Simulation summary

With r2SCAN meta-GGA, we obtain for Ba₇Bi₂FeO₂ (I4/mmm) a volume of the conventional unit cell of 849.6 Å³, a number of formula units Z of 2 and a volume per atom of 35.40 Å³.

Calculations on Hf₅N₆Na₂ (R3̄m) with r2SCAN meta-GGA yield a volume of the conventional unit cell (hexagonal axes) of 523.4 Å³ and a number of formula units Z of 3.